{"compound": "tetragonal Pd4Au3In", "space_group": "I4/mmm", "method": "PBEsol + SOC", "total e–ph coupling constant": 0.08, "partial λ of the lowest three phonon branches relative to λ_tot [%]": 25, "superconducting T_c [K]": 0.00, "T_c (anisotropic) [K]": 0.00, "renormalized Sommerfeld coefficient γ_0(1 + λ_ep) [mJ/(K² mol of formula units)]": 3.7, "electronic density of states N(E_F) for both spin directions [per eV per atom]": 0.18}